compound	space group	system	functional	remark	result	measured
Bi₄Se₃S₃	Pmc2₁	-	r2SCAN + SOC	The undoped crystal's own electrons and holes change the coefficient by 10 μV/K or more up to 10¹⁹ per cm³ at 900 K, and the second set's often at heavier doping and lower temperature too. Those values hang on the gap, and on giving electrons and holes the same relaxation time. r2SCAN usually makes a gap too narrow. HSE06 gives these bands a gap of 1.11 eV	undoped conductivity over relaxation time (600 K) 0.0012 ×10¹⁸ per Ω m s; undoped conductivity over relaxation time (900 K) 0.035 ×10¹⁸ per Ω m s	-
Zn₃BeS₄	I4̄2m	Li_Zn, 2a position with (x, y, z) = (0, 0, 0)	r2SCAN with HSE06 band edges	further charges may be stable	unpaired electrons (charge 0) 1; unpaired electrons (charge -1) 0.00	-
AgCuAl₂Te₄	I4̄2m	F_Te	r2SCAN+rVV10 with HSE06 band edges	-	zero phonon line (hole capture at charge 0) 1.03 eV; relaxation energy (hole capture at charge 0) 0.29 eV; mean phonon energy (hole capture at charge 0) 17 meV; lower bound on the Huang Rhys factor (hole capture at charge 0) 17.0; classical barrier to nonradiative capture (hole capture at charge 0) 0.46 eV; emission peak if radiative (hole capture at charge 0) 0.73 eV	-
Ti₂Mn₃Si	P6₃/mmc	-	r2SCAN	-	lowest optical vibration at Γ 136 cm⁻¹; highest vibration at Γ, without the longitudinal shift 452 cm⁻¹	-
K₄Cd₄As₂BiSb	I4mm	(110) in-plane biaxial strain of -2.4%	PET-OMat-S (machine-learned potential)	-	energy relative to the unstrained cell 5.383 meV/atom; mean in-plane stress, positive in tension -1.202 GPa	-
Sc3Cu3Sb4	I-43d	121Sb Mössbauer spectrum	r2SCAN	-	isomer shift against InSb (Sb) 1.05 mm/s; quadrupole coupling (Sb) 5.73 mm/s; field gradient Vzz (Sb) -13.1 ×10²¹ V/m²; field gradient's asymmetry (Sb) 0.00	-
Pm-3m RuAl(111) on Fm-3m Rb2PbCl6(111)	-	-	r2SCAN+rVV10 with HSE06 band edges	this method failed a lab check: a barrier's change between two metals on one substrate	electron barrier -0.420 eV; hole barrier 2.70 eV	-
epitaxial strontium zirconate/germanium(100) junction, with 6 added O atoms	-	-	r2SCAN+rVV10	it rests on a soft mode; an idealized interface; not checked against measurements	inverse interface capacitance with relaxed ions 6.0 m²/F; added equivalent oxide thickness with relaxed ions 2.1 Å	-
HfZrSe10	Amm2	-1.2% biaxial strain in the (001) plane	PET-OMat-S+D3(BJ) (machine-learned potential)	-	volume 24.7 Å³ per atom	-
LaTiSi₂O₇	C2	-	r2SCAN+U	-	mean Bader basin volume (La) 18.3 Å³; mean Bader basin volume (Ti) 8.7 Å³; mean Bader basin volume (Si) 2.8 Å³; mean Bader basin volume (O) 14.9 Å³	-
MoCrNiRu	Pmmm	-	r2SCAN	-	plasma frequency 4.77 eV; rms Fermi velocity 4.28 ×10⁵ m/s; resistivity times mean free path 10.2 ×10⁻¹⁶ Ω m²; lowest plasma frequency 3.74 eV; highest plasma frequency 5.60 eV; resistivity times mean free path along best axis 8.07 ×10⁻¹⁶ Ω m²	-
LaRh2Ga2	I4/mmm	-	r2SCAN	-	interband ε2 (3 eV) 9.7; interband ε2 (5 eV) 7.0	-
MnOF	P41212	at 600 K	r2SCAN+U	-	median free path (heat carriers) 10 nm; median speed (heat carriers) 3.5 km/s; median lifetime (heat carriers) 2.4 ps	-
C₁₂H₈CdN₂O₅	P1̄	-	r2SCAN + SOC	-	valence spin splitting 0.00 meV; valence spin splitting coefficient α 0.00 eV Å; conduction spin splitting 0.00 meV; conduction spin splitting coefficient α 0.00 eV Å	-
CuPt-ordered InGaP₂	R3m	-	HSE06	-	computed band gap 1.54 eV	band gap = 1.8 eV (CuPt-ordered, 298 K, spontaneously ordered sample, approximate value)
Y₃Ni₃Ga	Cmcm	-	r2SCAN	-	resistivity times mean free path along worst axis 23.6 ×10⁻¹⁶ Ω m²	-
V₃C₂	Cmcm	-	r2SCAN	-	elastic constant (C11) 543 GPa; elastic constant (C12) 157 GPa; elastic constant (C13) 170 GPa; elastic constant (C22) 480 GPa; elastic constant (C23) 193 GPa; elastic constant (C33) 533 GPa	-
LiCa₃OsO₆	R3̄c	-	HSEsol	-	computed band gap 2.57 eV	-
ScFeAl2	P4/mmm	neutral Fe vacancy, 32-atom cell	PBEsol	-	density of states within about 0.4 eV of the Fermi level 0.974 states/eV per atom; spin polarisation near the Fermi level 2.99 %; net spin moment of the cell 2.975 μB; largest spin moment on one atom 0.300 μB	-
CuTiO₃ (copper(II) titanate)	P1̄	-	r2SCAN	-	shear modulus 63.9 GPa; Young's modulus 164 GPa; Poisson ratio 0.29; density 5.03 g/cm³; hydrostatic bulk modulus 91.3 GPa; universal anisotropy index 3.2	-
CeCo4B4-type HoRh₄B₄	-	-	r2SCAN	-	plasma frequency 3.80 eV; rms Fermi velocity 3.68 ×10⁵ m/s; resistivity times mean free path 13.6 ×10⁻¹⁶ Ω m²; lowest plasma frequency 3.26 eV; highest plasma frequency 4.04 eV; resistivity times mean free path along best axis 12.5 ×10⁻¹⁶ Ω m²	-
La₃GaO₆	Cmc2₁	Cl_O, 4a position with (x, y, z) = (0, 0.45, 0.7)	r2SCAN with HSE06 band edges	-	zero phonon line (hole capture at charge -1) 3.99 eV; relaxation energy (hole capture at charge -1) 1.54 eV; mean phonon energy (hole capture at charge -1) 48 meV; lower bound on the Huang Rhys factor (hole capture at charge -1) 32.1; classical barrier to nonradiative capture (hole capture at charge -1) 0.98 eV; emission peak if radiative (hole capture at charge -1) 2.45 eV	-
BaBr₄	P1̄	-	r2SCAN+rVV10 shifted to the HSE06 gap	-	onset of direct absorption at 10 per μm 3.30 eV; direct absorption at 589 nm 0.00 per μm; efficiency of an ideal solar cell 0.5 μm thick by direct absorption 3.0 %	-
BaGeWO₆	P312	-	HSE06	-	computed band gap 3.78 eV	-
Li₃PaS₄	P2/c	-	r2SCAN	-	nearest neighbours (Pa–S) 2.55 Å; nearest neighbours (Li–S) 2.56 Å	-
MoNiIr₂	I4/mmm	-	r2SCAN	-	states at the Fermi level 0.88 per eV per atom	-
TlGaSnSe₃	Cmcm	-	r2SCAN+rVV10	-	reflectance (450 nm) 38 %; reflectance (550 nm) 39 %; reflectance (633 nm) 37 %; reflectance (650 nm) 37 %	-
I4̄2d silica(100) covered by Fm3̄m barium fluoride (110), fit 2	-	-	r2SCAN+rVV10 with HSE06 band edges	-	valence offset (film less substrate) 0.491 eV; conduction offset (film less substrate) 1.50 eV	-
Mn₃FeSi₄(011̄2) surface	R3	terminated by a half-occupied layer of Si, with MnSi and Mn beneath	r2SCAN	-	work function 4.44 eV	-
Ge₃O₄	P4₂/mbc	Cl_O, 8g site at (0.33, 0.83, 0.25), under growth conditions most favorable to the defect	r2SCAN with HSE06 band edges	-	formation energy with Fermi level at valence band top (charge 0) 2.83 eV; formation energy with Fermi level at valence band top (charge -1) 5.32 eV	-
LuWO₄	P2/c	-	BEEF-vdW	-	density of states within about 0.4 eV of the Fermi level 0.470 states/eV per atom	-
BaUO4	Pbcm	-	r2SCAN	-	electron density of states mass 24 m_e; effective density of conduction states at 300 K 3e+21 per cm³; distance to the next conduction band 0.00 eV; hole mass 2.7 m_e; hole density of states mass 3.5 m_e; effective density of valence states at 300 K 1.7e+20 per cm³	-